DFT results

Q: What does r²SCAN+rVV10 give for ordered LiC₆I₀.₅Br₀.₅ (space group P1, triclinic)?
A: The net spin moment is 0.0 Bohr magnetons per atom.